DFT results

r²SCAN run on La2Rh2Sn (space group P4/mbm) finished: reflectance (450 nm) = 52 %, reflectance (550 nm) = 49 %, reflectance (633 nm) = 54 %, reflectance (650 nm) = 57 %
r²SCAN run on orthorhombic AlGa₂IrSc₃Ge₂ (space group Amm2) finished: reflectance (450 nm) = 51 %, reflectance (550 nm) = 50 %, reflectance (633 nm) = 48 %, reflectance (650 nm) = 48 %